Computed values

Q: What does r²SCAN give for Ag4Sr2SbAs3 [P-4m2, No. 115]?
A: The absolute value of eQV_zz/h at the antimony nucleus is 355 MHz and the highest zero-field quadrupole resonance frequency of the Sb nuclei is 107 MHz.

Q: What does r²SCAN give for intermetallic TiTaCuAu [P4mm, No. 99]?
A: The absolute value of eQV_zz/h at the tantalum nucleus is 666 MHz, the highest zero-field quadrupole resonance frequency of the Ta nuclei is 143 MHz, the principal EFG component V_zz at the Cu site is -0.09 ×10²¹ V/m² and the copper electric field gradient (EFG) asymmetry parameter is 0.00.